formula & symmetry & functional & remark & result \\
\hline
Fe$_6$CoPt & P4/mmm & r2SCAN & - & net magnetic moment 19.22 μB per formula unit \\
MoCr$_3$C$_2$N$_2$ & Fmm2 & r2SCAN & the magnetic order is undecided & total magnetic moment 0.00 μB/formula unit \\
La2GdAl3Te6 & P1 & r2SCAN & another spin order may be lower & total magnetic moment 7.00 μB per formula unit \\
PtTiS$_4$ & P2/m & r²SCAN+rVV10 & - & total spin moment per formula unit 0.00 μB \\